DFT results

Calculations on La3Y2Sb3 (P6_3/mcm) with r²SCAN+rVV10 yield a net magnetic moment μ of 0.0 μB per atom.

With DFT-r2SCAN, we obtain for Li3Sr3Ni4N4 (Immm) a net magnetic moment μ of 0.0 μB per atom.

With DFT-r2SCAN, we obtain for the (010) surface of V2IrTe6 (C2/m) (4.0 Å film) a net magnetic moment μ of 0.2 μB per atom.

Calculations on KEuS2 (R-3m) with r²SCAN+rVV10 yield a net magnetic moment μ of 1.5 μB per atom.

With DFT-r2SCAN, we obtain for La3GaCrS7 (P6_3) a net magnetic moment μ of 0.0 μB per atom.

With r²SCAN+rVV10, we obtain for C7H6N4NiS2 (P2_1/c) a net magnetic moment μ of 0.0 μB per atom.

With r²SCAN+rVV10, we obtain for Fe3Ni3Sb4 (Cm) (remark: the magnetic order is undecided) a net magnetic moment μ of 0.8 μB per atom.

Calculations on Cu2MnTeO6 (R3) with r²SCAN+U yield a net magnetic moment μ of 0.3 μB per atom.

Calculations on Hg4Zr8N7 (P-3m1) with DFT-r2SCAN yield a net magnetic moment μ of 0.0 μB per atom.

Calculations on Y2CoIn8 (P4/mmm) with DFT-r2SCAN yield a net magnetic moment μ of 0.0 μB per atom.

With DFT-r2SCAN, we obtain for YMgNi17 (R3m) a net magnetic moment μ of 0.5 μB per atom.

Calculations on Hf5Ir2Cu3AlSn4 (C2) with DFT-r2SCAN yield a net magnetic moment μ of 0.0 μB per atom.

With HISS, we obtain for CdGd3O (R-3m) a net magnetic moment μ of 0.0 μB per atom.

With DFT-r2SCAN, we obtain for Ti2Co3Sn2 (R3m) a net magnetic moment μ of 0.0 μB per atom.

Calculations on Al2IrCrO8 (Cmmm) with DFT-PBEsol yield a net magnetic moment μ of 0.2 μB per atom.

Calculations on Mn3FeV2Al2 (Fmmm) with AM05 (remark: doubtful) yield a net magnetic moment μ of 0.4 μB per atom.